| Formula | Symmetry | Functional | Result |
|---|---|---|---|
| NaCuHfSeS2 | Cmcm | r2SCAN meta-GGA | centroid of the occupied S 3p PDOS (E_VBM = 0) -3.68 eV |
| monoclinic Rb₂GaAs₂ | P2₁/c, No. 14 | r²SCAN+rVV10 | centroid of the occupied As 4s PDOS (E_VBM = 0) -10.10 eV; As 4p PDOS per atom integrated over occupied states 4.0; centroid of the occupied As 4p PDOS (E_VBM = 0) -1.98 eV |
| monoclinic Cs₃Rb₂NpS₆ | C2/m, No. 12 | r²SCAN+rVV10 | centroid of the occupied Np 5f PDOS (E_VBM = 0) -1.09 eV; S 3p PDOS per atom integrated over occupied states 4.7; centroid of the occupied S 3p PDOS (E_VBM = 0) -1.29 eV |
| SrLuCuTeSe2 | Cmcm | r²SCAN+rVV10 | centroid of the occupied Te 5s PDOS (E_VBM = 0) -11.47 eV; Te 5p PDOS per atom integrated over occupied states 4.9; centroid of the occupied Te 5p PDOS (E_VBM = 0) -2.98 eV; Se 4p PDOS per atom integrated over occupied states 4.9; centroid of the occupied Se 4p PDOS (E_VBM = 0) -3.10 eV |
| monoclinic Rb₂AmBr₆ | C2/m, No. 12 | r²SCAN+rVV10 | centroid of the occupied Br 4p PDOS (E_VBM = 0) -1.62 eV |
| monoclinic BaLaGaSe₄ | P2₁/m, No. 11 | r²SCAN+rVV10 | centroid of the occupied Ga 4s PDOS (E_VBM = 0) -7.69 eV; Ga 4p PDOS per atom integrated over occupied states 1.9; Se 4p PDOS per atom integrated over occupied states 4.8; centroid of the occupied Se 4p PDOS (E_VBM = 0) -2.17 eV |
| orthorhombic NaLaCdTe₃ | Cmcm, No. 63 | r²SCAN+rVV10 | centroid of the occupied Te 5s PDOS (E_VBM = 0) -10.21 eV; Te 5p PDOS per atom integrated over occupied states 4.8; centroid of the occupied Te 5p PDOS (E_VBM = 0) -1.59 eV |
| K3AlSb2 | Ibam | r²SCAN+rVV10 | centroid of the occupied Sb 5p PDOS (E_VBM = 0) -1.26 eV |